Calculated properties

2D heterostructure YOBr/W0.5Mo0.5Te2
functional: HSE06 with r²SCAN's spin-orbit shift
calculated energy gap of the bottom layer: 1.29 eV
calculated energy gap of the top layer: 5.89 eV

2D heterostructure In2Se3-tet/GaGeTe
functional: HSE06 with r²SCAN's spin-orbit shift
calculated energy gap of the bottom layer: 1.585 eV
calculated energy gap of the top layer: 1.504 eV

2D heterostructure MoTeSe/PtSe2
functional: HSE06 with r²SCAN's spin-orbit shift
calculated energy gap of the bottom layer: 1.74 eV
calculated energy gap of the top layer: 1.59 eV